Computed values

With optB88-vdW, we obtain for SrAg2GeP (I4mm) a cell volume V of 216.8 Å³ and a number of atoms in the cell of 10. Calculations on Li(NH3)NO3 (P1) with vdW-DF3-opt2 yield a cell volume V (Z = 1) of 85.23 Å³. Calculations on Ge(SO3)2 (P21/c) with r²SCAN yield a cell volume V (18 atoms) of 234.7 Å³. With MACE-MPA-0 (machine-learned potential), we obtain for Ti2Sn (P63/mmc) a cell volume V (Z = 2) of 109.2 Å³ and a volume per atom of 18.20 Å³. With r²SCAN, we obtain for Ta6In3C4 (R3m) a cell volume V (hexagonal axes) of 579.9 Å³ and a number of formula units Z of 3. Calculations on Sc2ZnAl9 (P4/mmm) with r²SCAN yield a cell volume V (Z = 1) of 201.0 Å³. With MS-B86bl, we obtain for ZnGa2STeSe2 (P1) a cell volume V (Z = 1) of 180.3 Å³. Calculations on CrH3 (Pm-3m) with MACE-MPA-0 (machine-learned potential) yield a cell volume V (4 atoms) of 20.14 Å³. With PET-MAD-S 1.6 (machine-learned potential), we obtain for YSc2InN4 (R3m) a cell volume V (hexagonal axes) of 297.9 Å³, a number of formula units Z of 3 and a volume per atom of 12.41 Å³. Calculations on HfRh5Ge (P4/mmm) with r²SCAN yield a cell volume V of 106.8 Å³ and a number of formula units Z of 1. With GGA-PBEsol, we obtain for KBr2 (R-3m) a cell volume V (hexagonal axes, Z = 6) of 789.9 Å³. Calculations on K2Tl3InCl6 (C2) with GGA-PBEsol yield a cell volume V of 748.3 Å³ and a number of formula units Z of 2. With GGA-PBEsol, we obtain for IrIn6 (P4/mmm) a cell volume V (Z = 1) of 164.9 Å³. Calculations on Ti3VC2Sb2 (P3m1) with GGA-PBEsol yield a cell volume V (8 atoms) of 113.5 Å³. With r2SCAN+rVV10, we obtain for K3Co2Se3F (Amm2) a cell volume V (Z = 2) of 483.5 Å³. Calculations on Zr3W (Pm-3n) with EAM (force field) yield a cell volume V (8 atoms) of 170.9 Å³.